Computed values

compound; space group; method; result; experimental value
HfTiSi4; No. 38; r²SCAN; "shear modulus μ 108 GPa; elastic modulus 256 GPa; Poisson ratio (ν) 0.18; ρ_calc 6.17 g/cm³; incompressibility K 131 GPa; A^U 0.33"; -
Ti10Ga3Sb3; No. 189; r²SCAN; "shear modulus μ 63 GPa; elastic modulus 162 GPa"; -
Ti5MoN6; No. 194; r²SCAN; "shear modulus μ 179 GPa; elastic modulus 449 GPa"; -
V3Ga4; No. 129; r²SCAN; "shear modulus μ 85.4 GPa; elastic modulus 205 GPa; Poisson ratio (ν) 0.20; ρ_calc 6.89 g/cm³; incompressibility K 114 GPa; A^U 0.33"; -
Ga8As7N; No. 216; r²SCAN; "shear modulus μ 47 GPa; elastic modulus 117.3 GPa"; -
kyawthuite (BiSbO4); C2/c; r²SCAN; "shear modulus μ 64 GPa; elastic modulus 159 GPa"; -
PtSc6O12; No. 148; r²SCAN; "shear modulus μ 47.7 GPa; elastic modulus 131 GPa; Poisson ratio (ν) 0.37; ρ_calc 5.06 g/cm³; incompressibility K 170 GPa; A^U 4.9"; -
zircon-type ErPO4; -; r²SCAN; "shear modulus μ 72 GPa; elastic modulus 188 GPa"; -
MnP-type WP; No. 62; r²SCAN; "shear modulus μ 129 GPa; elastic modulus 326 GPa"; -
Mg2P2Se6; No. 12; r2SCAN+rVV10; "shear modulus μ 17.3 GPa; elastic modulus 42.9 GPa; Poisson ratio (ν) 0.24; ρ_calc 4.03 g/cm³; incompressibility K 23.2 GPa; A^U 4.1"; -
Cs3Mo6O2(PO4)2(P2O7)4; P-1; r2SCAN+U; "shear modulus μ 37.1 GPa; elastic modulus 88.5 GPa; Poisson ratio (ν) 0.19; ρ_calc 3.69 g/cm³; incompressibility K 42.6 GPa; A^U 1.4"; -
FeNi2; No. 63; r²SCAN; "shear modulus μ 79 GPa; elastic modulus 209 GPa"; -
orthorhombic La2CuO4; -; r²SCAN; "shear modulus μ 65 GPa; elastic modulus 168 GPa"; shear modulus 63 GPa (ceramic, corrected to zero porosity), Young's modulus 152 GPa (ceramic, corrected to zero porosity)
Nd2CoGe2; No. 12; GGA-PBEsol; "shear modulus μ 44 GPa; elastic modulus 114 GPa"; -
CaZrTeO6; No. 163; r²SCAN; "shear modulus μ 51.3 GPa; elastic modulus 132 GPa; Poisson ratio (ν) 0.29; ρ_calc 4.79 g/cm³; incompressibility K 90.3 GPa; A^U 0.80"; -
Zr2TiN2; No. 71; r²SCAN; "shear modulus μ 80 GPa; elastic modulus 212 GPa"; -
MnMoF6; No. 2; r2SCAN+U; "shear modulus μ 18.5 GPa; elastic modulus 41.0 GPa; Poisson ratio (ν) 0.10; ρ_calc 3.87 g/cm³; incompressibility K 12.9 GPa; A^U 5.4"; -
BaGe2O5; No. 64; r²SCAN; "shear modulus μ 62.8 GPa; elastic modulus 159 GPa; Poisson ratio (ν) 0.27; ρ_calc 6.13 g/cm³; incompressibility K 106 GPa; A^U 1.0"; -
Sc6Mg5Sb; No. 65; r²SCAN; "shear modulus μ 26.5 GPa; elastic modulus 68.7 GPa; Poisson ratio (ν) 0.29; ρ_calc 3.11 g/cm³; incompressibility K 55.3 GPa; A^U 7.3"; -
Sc4SnGeC2; No. 187; r²SCAN; "shear modulus μ 73.7 GPa; elastic modulus 179 GPa; Poisson ratio (ν) 0.21; ρ_calc 4.70 g/cm³; incompressibility K 105 GPa; A^U 0.06"; -
Sc3TaRh4; No. 123; r²SCAN; "shear modulus μ 52.8 GPa; elastic modulus 141 GPa; Poisson ratio (ν) 0.33; ρ_calc 9.19 g/cm³; incompressibility K 142 GPa; A^U 0.19"; -
CaLa; No. 129; r²SCAN; "shear modulus μ 12.5 GPa; elastic modulus 31.1 GPa; Poisson ratio (ν) 0.24; ρ_calc 3.62 g/cm³; incompressibility K 20.1 GPa; A^U 1.5"; -
Nb2Se; No. 12; r²SCAN; "shear modulus μ 59.2 GPa; elastic modulus 154 GPa; Poisson ratio (ν) 0.30; ρ_calc 7.81 g/cm³; incompressibility K 127 GPa; A^U 0.17"; -
Mn2CoB2; No. 127; r²SCAN; "shear modulus μ 160 GPa; elastic modulus 386 GPa; Poisson ratio (ν) 0.21; ρ_calc 6.97 g/cm³; incompressibility K 221 GPa; A^U 0.34"; -